Calculated properties

Within r²SCAN, ordered Ba0.5Sr0.5In [P4/mmm, #123] is found to have an elastic constant C11 of 39.0 GPa, an elastic constant C12 of 22.7 GPa, an elastic constant C13 of 20.9 GPa, an elastic constant C33 of 47.0 GPa, an elastic constant C44 of 24.9 GPa and an elastic constant C66 of 29.3 GPa.

Within r2SCAN+rVV10 shifted to the HSE06 gap, C22H30MgN4O12 [P-1, #2] is found to have a RI (long-wavelength limit) of 1.70, an optical dielectric constant of 2.89, a n(589 nm) of 1.74, a double refraction at long wavelengths of 0.215, an optical anisotropy Δn (589 nm) of 0.252 and a νd of 23.

the GaS(0001)/Ca2ZnN2(001) interface was studied in r2SCAN+rVV10, where its work of separation W_sep equals 0.45 J m-2, its shortest interatomic distance across the interface equals 3.06 Å and its interfacial dipole energy equals 1.88 eV.

Within r2SCAN shifted to the HSE06 gap, MgIn2F4 [I4/mmm] is found to have an energy at which direct absorption first reaches 1 per micrometre of 3.43 eV, a computed E_onset − Eg of 0.05 eV, an energy at which direct absorption first reaches 10 per micrometre of 3.53 eV, a direct absorption coefficient at 589 nm of 0.00 per μm and an ideal solar cell efficiency for a 0.5 μm thick absorber with direct absorption only of 1.5 %.

The (11-20) face of Ti3VC2Sb2 [P3m1, #156] (slab thickness = 8.0 Å) was studied in HSE06, where its work function equals 4.15 eV.

ScHfPd3 [C2/m, #12] was studied in r²SCAN, where its ε2^inter(0.5 eV) equals 48, its ε2^inter(0.75 eV) equals 35, its ε2^inter(1 eV) equals 27, its ε2^inter(1.25 eV) equals 24, its ε2^inter(1.5 eV) equals 18 and its ε2^inter(2 eV) equals 13.

ZnO [F-43m] was studied in HSE06, where its computed minimum direct energy gap equals 2.41 eV. Experiment gives it a band gap of 3.27 eV (zinc blende).

Within r²SCAN, the (1 0 0) face of HfAsP [P4/nmm, #129] (slab thickness = 10.7 Å) (remark: doubtful) is found to have a near-Fermi-level density of states (DOS, window half-width ≈ 0.2 eV) of 0.377 states/eV per atom.

Within r2SCAN with HSE06 band edges, an interstitial hydrogen atom (H_i) in half-Heusler ZrRhSb (under the most favorable growth conditions for the defect) is found to have a formation energy ΔEf with the Fermi level at the center of the bandgap of 1.68 eV.

Within r2SCAN+rVV10, a-ZrTiOx (Zr:Ti = 62:38) (remark: a learned potential made the glass; this method failed its lab check; its conductivities tend to be low) is found to have a harmonic (Allen-Feldman) thermal conductivity at 100 K of 0.489 W/m·K, a harmonic (Allen-Feldman) thermal conductivity at 150 K of 0.715 W/m·K, a harmonic (Allen-Feldman) thermal conductivity at 200 K of 0.880 W/m·K, a harmonic (Allen-Feldman) thermal conductivity at 250 K of 0.997 W/m·K, a harmonic (Allen-Feldman) thermal conductivity at 400 K of 1.18 W/m·K and a harmonic (Allen-Feldman) thermal conductivity at 500 K of 1.24 W/m·K.

Within r2SCAN+rVV10, the (1 0 0) face of ZnSc2Se4 [Fd-3m, #227] (remark: may be polar) is found to have a surface energy of 0.78 J m-2.

Ba2SbAsO7 [Imma, #74] was studied in DD-RSH-CAM, where its computed E_gap equals 3.96 eV.